monoclinic Ga2S3 [Cc], (110) surface, ending in S over S and Ga and, on the other side, ending in S over Ga and S | r2SCAN | mean surface energy: 0.55 J/m² | mean tensile surface stress averaged over directions: 0.1 N/m
Ni₂MnMg₃(110) slab [Fd3̄m, No. 227], a half-occupied layer of Ni termination above 2 Mg and, on the other side, a half-occupied layer of Ni termination above Mg₂MnNi₂ | r2SCAN | mean surface energy: 1.38 J/m² | mean tensile surface stress averaged over directions: 0.6 N/m
LaCa₂SbO₆(001) slab [P2₁/c, No. 14], O termination above O and LaSb and, on the other side, O termination above Ca | r2SCAN | mean surface energy: 1.08 J/m² | filled surface states above valence top: 0.27 eV | empty surface states below conduction bottom: 0.87 eV | mean tensile surface stress averaged over directions: 0.4 N/m
InMg₇(101) slab [I4/mmm, No. 139], In termination above Mg and, on the other side, Mg termination above Mg, Mg, Mg, Mg, Mg and Mg | r2SCAN | mean surface energy: 0.85 J/m² | mean tensile surface stress averaged over directions: 0.4 N/m
TmRh3C [Pm-3m], (100) surface, ending in TmRh over Rh2C and, on the other side, ending in Rh2C over TmRh | r2SCAN | mean surface energy: 1.92 J/m² | mean tensile surface stress averaged over directions: 3.6 N/m
BeCd₄S₅(132) slab [I4̄, No. 82], S termination above Cd₄BeS₃ | r2SCAN | mean surface energy: 0.48 J/m² | mean tensile surface stress averaged over directions: 0.1 N/m
SnGe₃(101) slab [P4̄m2, No. 115], SnGe termination above Ge and, on the other side, Ge termination above Ge and SnGe | r2SCAN | mean surface energy: 0.93 J/m² | mean tensile surface stress averaged over directions: 0.5 N/m
Al₃Y₅C₄(100) slab [P4/mbm, No. 127], Y termination above YAl and, on the other side, C termination above C and Al | r2SCAN | mean surface energy: 1.58 J/m² | mean tensile surface stress averaged over directions: -0.7 N/m
Li3AuS2 [Ibam], (011) surface, ending in half a plane of Li over S | r2SCAN | mean surface energy: 0.58 J/m² | mean tensile surface stress averaged over directions: 0.0 N/m
TiZr₄HfSi₄(110) slab [P4/m, No. 83], a half-occupied layer of Si termination above Zr and, on the other side, a half-occupied layer of Si termination above Zr₂Si₂ | r2SCAN | mean surface energy: 2.24 J/m² | mean tensile surface stress averaged over directions: 1.8 N/m
Mg2B25 [P-4n2], (110) surface, ending in MgB1.5 (out of MgB2) over 2 B and, on the other side, ending in 0.5 B (out of MgB2) over 2 B | r2SCAN | mean surface energy: 2.80 J/m² | mean tensile surface stress averaged over directions: 0.4 N/m
C14 Be₂Mo(101̄0) slab [P6₃/mmc, No. 194], 2 Be termination above 2 Be and 2 Be and, on the other side, Mo₂Be termination above Mo₂Be | r2SCAN | mean surface energy: 3.25 J/m² | mean tensile surface stress averaged over directions: 2.0 N/m
Al₂Cu₂Se₃S(001) slab [C2, No. 5], Se termination above Al and, on the other side, Cu termination above Se | r2SCAN | mean surface energy: 0.51 J/m² | mean tensile surface stress averaged over directions: 0.0 N/m
Ga₄Pt₃La(001) slab [P4/mmm, No. 123], La termination above Pt and, on the other side, Pt termination above 2 Ga | r2SCAN | mean surface energy: 1.41 J/m² | mean tensile surface stress averaged over directions: 0.2 N/m
Ir₆WTa(0001) slab [P6̄m2, No. 187], TaIr₃ termination above WIr₃ and, on the other side, WIr₃ termination above TaIr₃ | r2SCAN | mean surface energy: 2.84 J/m² | mean tensile surface stress averaged over directions: 4.4 N/m
ZnGd₃O(111) slab [Pm3̄m, No. 221], Gd₃Zn termination above O and, on the other side, O termination above Gd₃Zn | r2SCAN | mean surface energy: 0.97 J/m² | mean tensile surface stress averaged over directions: 0.3 N/m